First-principles data

Within HSE06 hybrid DFT, Y3MoO7 (space group #20) is found to have an ion-clamped dielectric constant of 4.42, an index of refraction of 2.10, a birefringence of 0.048, a normal-incidence reflectance below the band gap of 0.126 and an electronic polarizability α_e of 18.3 Å³ per formula unit.
Within r2SCAN+U+rVV10, RbBaFe2Cl8 (space group #12) is found to have a closest Fe–Cl contact distance of 2.22 angstrom, a closest Ba–Cl contact distance of 3.11 angstrom and a closest Rb–Cl contact distance of 3.31 angstrom.
Within r2SCAN+rVV10, WMo3Se2S6 (space group #187) is found to have a phonon free energy F_ph(50 K) of 50 meV/atom, a phonon free energy F_ph(100 K) of 48 meV/atom, a phonon free energy F_ph(200 K) of 37 meV/atom, a phonon free energy F_ph(298 K) of 18 meV/atom, a phonon free energy F_ph(600 K) of -82 meV/atom and a phonon free energy F_ph(1000 K) of -272 meV/atom.
A complex of a hydrogen interstitial and a zirconium vacancy (H_i–V_Zr) in monoclinic zirconium oxide was studied in HSE06 hybrid DFT (remark: shallow levels aren't counted), where its most negative stable charge state equals -3 e.
NaSr2SbBr8 (space group #10) was studied in r2SCAN meta-GGA, where its electronic band gap at the r2SCAN level without SOC equals 2.87 eV.
Mg2Au2Ga (space group #12) was studied in PET-OMat-S (machine-learned potential), where its V/N equals 19.4 Å^3/atom.
Within r2SCAN meta-GGA, LiMgBN2 (space group #119) (gap: own, wavelength: 589, thickness: 500) is found to have a computed absorption onset relative to the band gap of 1.05 eV, a computed Kane energy at the minimum direct band gap of 0.02 eV, a n at 589 nm of 1.77 and a birefringence at 589 nm of 0.262.
Rb2PbCr2O8 (space group #166) was studied in r2SCAN meta-GGA, where its principal component of the electric field gradient at the chromium site equals 0.72 ×10²¹ V/m², its Cr quadrupolar asymmetry parameter η_Q equals 0.00, its unsigned quadrupole coupling constant (QCC) of Cr equals 2.61 MHz and its highest-frequency Cr NQR line equals 1.30 MHz.
TaPdB (space group #63) was studied in r2SCAN meta-GGA, where its elastic constant C44 equals 161 GPa, its elastic constant C55 equals 213 GPa and its elastic constant C66 equals 173 GPa.
ZrNb2C3 (space group #12) was studied in r2SCAN meta-GGA, where its B_0 equals 284 GPa.
Within r2SCAN+U, Yb2Cu(SO4)2(TeO3)2 (space group #2) is found to have a number of electrons in occupied 2p states per O atom of 4.9 and a centre of gravity of the occupied O 2p states with respect to the top of the valence band of -2.83 eV.
Sr2Mg5Zn3 (space group Cmc21) was studied in r2SCAN meta-GGA, where its ρ × λ (worst axis) equals 36.7 ×10⁻¹⁶ Ω m².
Within r2SCAN+rVV10, C24H16O4 (space group #5) is found to have a Bader volume averaged over C sites of 9.6 Å3, a Bader volume averaged over H sites of 5.9 Å3 and a Bader volume averaged over O sites of 17.2 Å3.
Within r2SCAN meta-GGA, AgTeSeO6 (space group #163) is found to have a number of electrons in occupied 4d states per Ag atom of 9.8, a barycentre of the filled part of the Ag 4d band referenced to the Fermi energy of -1.92 eV, a number of electrons in occupied 5s states per Te atom of 0.8, a barycentre of the filled part of the Te 5s band referenced to the Fermi energy of -11.38 eV, a number of electrons in occupied 5p states per Te atom of 1.3 and a barycentre of the filled part of the Te 5p band referenced to the Fermi energy of -7.11 eV.
The (001) surface of Mg2TiO4 (space group P4122) was studied in r2SCAN meta-GGA (remark: may be polar), where its surface energy γ equals 1.98 J/m².
C4H4FN3O (space group #14) was studied in r2SCAN+rVV10, where its principal component of the electric field gradient at the oxygen site equals -12.8 ×10²¹ V/m², its O quadrupolar asymmetry parameter η_Q equals 0.78, its unsigned quadrupole coupling constant (QCC) of O equals 7.94 MHz, its highest-frequency O NQR line equals 2.18 MHz, its principal component of the electric field gradient at the fluorine site equals 28.6 ×10²¹ V/m² and its F quadrupolar asymmetry parameter η_Q equals 0.09.